Q: What does r2SCAN, harmonic, at constant volume give for Sr₃Pd₁₅Bi₂ (space group P4/mmm)?
A: The constant-volume heat capacity at 298 K (r2SCAN, harmonic approximation) is 488 J/(mol K).

Q: What does r2SCAN, harmonic, at constant volume give for MgBeSn2P4 (space group I-4)?
A: The constant-volume heat capacity at 298 K (r2SCAN, harmonic approximation) is 170.4 J/(mol K).

In experiments on B2S3 (phase not stated), the heat capacity is 27.992 cal/(mol K) (298 K).
Q: What does r2SCAN, harmonic, at constant volume give for boron trisulfide (B2S3) (space group P1)?
A: The constant-volume heat capacity at 298 K (r2SCAN, harmonic approximation) is 86.5 J/(mol K).

Q: What does r2SCAN, harmonic, at constant volume give for LiTaO2 (space group P63/mmc) (element: Li)?
A: The constant-volume heat capacity at 298 K (r2SCAN, harmonic approximation) is 75.2 J/(mol K).